Calculated properties

Compound  Symmetry  System  Method  Result  experimental value
Ca6Ge2O  Fm-3m  constrained to the Ca6Sn2O lattice  vdW-DF-cx  calculated minimum vertical band gap 0.455 eV  -
C2H5AsO2  P1  under 4 GPa  HSE06+D3(BJ)  calculated minimum vertical band gap 5.373 eV  -
2H-AlAgO2  -  under biaxial strain of +2% in the (0001) plane  DFT-PBEsol  calculated minimum vertical band gap 2.686 eV  -
CdZn2Te3  Cmc2_1  -  DFT-PBEsol  calculated minimum vertical band gap 1.037 eV  -
GaInMgO4  R3m  under biaxial strain of -2% in the (0001) plane  MS2  calculated minimum vertical band gap 2.566 eV  -
BaH2  Pnma  -  DFT-r2SCAN  calculated minimum vertical band gap 3.839 eV  -
Cu2LiCsBr4  I222  -1% [100] uniaxial strain  DFT-HSE06  calculated minimum vertical band gap 4.297 eV  -
Ca3N2  P6_3/mmc  -  DFT-HSE06  calculated minimum vertical band gap 2.388 eV  Ca3N2 (α, anti-bixbyite, Ia-3): band gap = 1.55 eV
YAP (AlYO3)  -  under biaxial strain of -1.6% in the (001) plane  HISS  calculated minimum vertical band gap 8.106 eV  -
ZnInAsTe  R3m  -  N12-SX  calculated minimum vertical band gap 0.975 eV  -
Bi2Te3O10  C2/c  under biaxial strain of -1.5% in the (001) plane  DFT-r2SCAN  calculated minimum vertical band gap 3.101 eV  -
BiScPb2O6  Fm-3m  -  DFT-HSE06  calculated minimum vertical band gap 3.576 eV; direction-averaged hole mass m_h (harmonic mean) 0.640 m_e  -